First-principles data

Rb3NaFe2Cl8 (C2/m) by r2SCAN+U+rVV10 => electron effective mass along [010] 9.8 m_0